Calculated properties

At the r²SCAN+rVV10 with HSE06 band edges level, PdF$_4$(100) on SnO$_2$(101), lattice match 2 shows a valence offset (film less substrate) of -0.294 eV and a conduction offset (film less substrate) of -0.191 eV.
At the r²SCAN+rVV10 with HSE06 band edges level, AlAs(110) on ZnSe(110) shows a valence offset (film less substrate) of 0.566 eV and a conduction offset (film less substrate) of 0.205 eV. Experiment gives the interface of AlAs with ZnSe a valence band offset of 0.2 eV (in size, (001) face, Se-rich interface).
At the r²SCAN+rVV10 with HSE06 band edges level, NaI(110) on CaP(10$\bar{1}$0) shows a valence offset (film less substrate) of -3.25 eV and a conduction offset (film less substrate) of 0.194 eV.
According to r²SCAN+rVV10 with HSE06 band edges, BiPO$_4$(0001) on XeF$_2$(110) has a valence offset (film less substrate) of 0.90 eV.
At the r²SCAN+rVV10 level, InGaP$_2$(112) [zincblende (110)] on ZnSnP$_2$(110), lattice match 3 (remark: not checked against measurements) shows a valence offset (film less substrate) of -0.05 eV and a conduction offset (film less substrate) of 0.04 eV.
At the r²SCAN+rVV10 with HSE06 band edges level, I41/a SrMoO4(001) on I-4 ZnAl2Se4(100) shows a valence offset (film less substrate) of -0.425 eV and a conduction offset (film less substrate) of 1.53 eV.
At the r²SCAN+rVV10 with HSE06 band edges level, P-3m1 BaMg2Bi2(0001) on F-43m CdSe(111)A, fit 2 shows a valence offset (film less substrate) of 1.39 eV and a conduction offset (film less substrate) of 0.572 eV.
According to r²SCAN+rVV10 with HSE06 band edges, TaRuSb(110) on InGaAs$_2$(112) [zincblende (110)], lattice match 2 has a valence offset (film less substrate) of 0.618 eV and a conduction offset (film less substrate) of 1.31 eV.